First-principles data

With r2SCAN + SOC, we obtain for electrons in half-Heusler VRuSb (remark: The undoped crystal's own electrons and holes change the coefficient by 10 μV/K or more up to 10¹⁹ per cm³ at 600 K and up to 10²⁰ at 900 K, and the second set's often at heavier doping and lower temperature too. Those values hang on the gap, and on giving electrons and holes the same relaxation time. HSE06 gives these bands a gap of 1.05 eV) a maximum PF/τ at 300 K with a Seebeck coefficient of at least 100 μV/K in magnitude of 9.1 ×10¹⁰ W/(m K² s).
Calculations on holes in Bi4Se3S3 in #26 with HSE06 + SOC yield a maximum PF/τ at 300 K of 4.8 ×10¹⁰ W/(m K² s), a maximum PF/τ at 600 K of 10 ×10¹⁰ W/(m K² s) and a maximum PF/τ at 900 K of 20 ×10¹⁰ W/(m K² s).
With DFT-HSE06, we obtain for electrons in CaBi2O4 in #15 a maximum PF/τ at 300 K with a Seebeck coefficient of at least 100 μV/K in magnitude of 7.7 ×10¹⁰ W/(m K² s).
With r2SCAN + SOC, we obtain for electrons in Ca4GeN4 in #14 a maximum PF/τ at 300 K of 2.5 ×10¹⁰ W/(m K² s), a maximum PF/τ at 600 K of 6.5 ×10¹⁰ W/(m K² s) and a maximum PF/τ at 900 K of 11 ×10¹⁰ W/(m K² s).
With HSE06 + SOC, we obtain for holes in tantala in #55 (remark: The holes are so heavy that they may hop rather than move in bands, which the calculation assumes) a maximum PF/τ at 300 K of 9.2 ×10¹⁰ W/(m K² s), a maximum PF/τ at 600 K of 17 ×10¹⁰ W/(m K² s) and a maximum PF/τ at 900 K of 21 ×10¹⁰ W/(m K² s).
Calculations on electrons in La2CoAlO6 in #148 with HSE06 + SOC yield a maximum PF/τ at 300 K of 13 ×10¹⁰ W/(m K² s), a maximum PF/τ at 600 K of 31 ×10¹⁰ W/(m K² s) and a maximum PF/τ at 900 K of 45 ×10¹⁰ W/(m K² s).
With r2SCAN + SOC, we obtain for holes in HZO in #65 a maximum PF/τ at 300 K of 5.8 ×10¹⁰ W/(m K² s), a maximum PF/τ at 600 K of 16 ×10¹⁰ W/(m K² s) and a maximum PF/τ at 900 K of 32 ×10¹⁰ W/(m K² s).
With r2SCAN + SOC, we obtain for holes in Li5NBr2 in #71 (remark: The holes are so heavy that they may hop rather than move in bands, which the calculation assumes) a maximum PF/τ at 300 K of 17 ×10¹⁰ W/(m K² s), a maximum PF/τ at 600 K of 21 ×10¹⁰ W/(m K² s) and a maximum PF/τ at 900 K of 21 ×10¹⁰ W/(m K² s).
Calculations on holes in AgCuHgSiSe4 in #82 with r2SCAN + SOC (remark: The undoped crystal's own electrons and holes change the coefficient by 10 μV/K or more up to 10¹⁸ per cm³ at 300 K, up to 10¹⁹ at 600 K and up to 10²⁰ at 900 K, and the second set's often at heavier doping and lower temperature too. Those values, of which some even have their sign reversed, hang on the gap, and on giving electrons and holes the same relaxation time. r2SCAN usually makes a gap too narrow. HSE06 gives these bands a gap of 0.80 eV) yield a maximum PF/τ at 300 K with a Seebeck coefficient of at least 100 μV/K in magnitude of 24 ×10¹⁰ W/(m K² s).
Calculations on holes in Al2CS in #122 with HSE06 + SOC yield a maximum PF/τ at 300 K of 27 ×10¹⁰ W/(m K² s), a maximum PF/τ at 600 K of 75 ×10¹⁰ W/(m K² s) and a maximum PF/τ at 900 K of 120 ×10¹⁰ W/(m K² s).
With HSE06 + SOC, we obtain for holes in Ba2AgCuS2F2 in #115 a maximum PF/τ at 300 K of 15 ×10¹⁰ W/(m K² s), a maximum PF/τ at 600 K of 27 ×10¹⁰ W/(m K² s) and a maximum PF/τ at 900 K of 36 ×10¹⁰ W/(m K² s).
Calculations on electrons in orthorhombic perovskite calcium zirconate with HSE06 + SOC yield a maximum PF/τ at 300 K of 16 ×10¹⁰ W/(m K² s), a maximum PF/τ at 600 K of 45 ×10¹⁰ W/(m K² s) and a maximum PF/τ at 900 K of 71 ×10¹⁰ W/(m K² s).